PBEsol gives FeCo4Pd3Pt3Cu in Pm a unit cell volume of 155.8 Å³ and a number of formula units Z of 1. MACE-MPA-0 (machine-learned potential) predicts that Cr$_{2}$MoO$_{9}$ in Cmmm, orthorhombic has a unit cell volume of 347.1 Å³ and a number of formula units Z of 2. MS-B86bl predicts that Y2ZrN3 in P-3m1 has a unit cell volume of 82.19 Å³ and a number of atoms in the cell of 6. rVV10 predicts that Mo2STe3 in P-3m1 has a unit cell volume of 292.8 Å³ and a number of formula units Z of 2. PBEsol predicts that CuBe$_{4}$AlO$_{6}$ in P6$_{3}$/mmc, hexagonal has a unit cell volume of 187.2 Å³ and a number of atoms in the cell of 24. r2SCAN gives CsCrTeO$_{6}$ in P312, trigonal a unit cell volume of 152.3 Å³ and a number of atoms in the cell of 9. r2SCAN predicts that Nb10Mo in C2/m has a unit cell volume (22 atoms) of 390.6 Å³ and a volume per atom of 17.76 Å³. vdW-DF-C09 gives CaAg$_{4}$P$_{2}$ in Cmmm, orthorhombic a unit cell volume of 252.5 Å³ and a number of formula units Z of 2. r2SCAN+D3 gives orthorhombic nickel monosilicide in Pnma, orthorhombic a unit cell volume of 93.68 Å³ and a number of atoms in the cell of 8. PET-OMat-S (machine-learned potential) predicts that MgAl$_{2}$CGe in P3m1, trigonal has a unit cell volume of 78.33 Å³, a number of formula units Z of 1 and a volume per atom of 15.67 Å³. r2SCAN+rVV10 gives Y$_{2}$BiO$_{5}$ in P2$_{1}$/c, monoclinic a unit cell volume (Z = 8) of 918.4 Å³ and a volume per atom of 14.35 Å³. r2SCAN gives Si$_{2}$ON$_{2}$ (disilicon dinitride oxide) in Cmc2$_{1}$, orthorhombic a unit cell volume (20 atoms) of 236.8 Å³. r2SCAN gives MgGa2O4 in Pnma a unit cell volume of 265.6 Å³ and a number of formula units Z of 4. SG4 predicts that Ta₂MoZnGa in Pmc2₁, orthorhombic has a unit cell volume of 156.0 Å³, a number of formula units Z of 2 and a volume per atom of 15.60 Å³. PET-MAD-S 1.6 (machine-learned potential) gives YPd$_{2}$ZnGa$_{2}$ in P-3m1, trigonal a unit cell volume of 105.0 Å³, a number of atoms in the cell of 6 and a volume per atom of 17.50 Å³. r2SCAN gives AgAuAl$_{2}$Se$_{4}$ in I-4, tetragonal a unit cell volume of 390.4 Å³, a number of atoms in the cell of 16 and a volume per atom of 24.40 Å³.